{"compound": "gamma-TiCu", "space_group": "P4/nmm", "system": "gap: HSE06, wavelength: 248, period: 100, width: 30, height: 150", "method": "PBEsol, with independent particles", "film's refractive index n at 248 nm": 1.92, "film's extinction coefficient k at 248 nm": 2.70}